Task: estimate the r2SCAN result for the point defect V$_\text{O}$ in Si$_{40}$N$_{40}$O$_{20}$ glass (averaged over sites) (remark: the same calculation in HSE06 failed its lab check in oxides; a learned potential made the glass).
Answer: (+1/0) thermodynamic transition level above the valence band edge 0.19 eV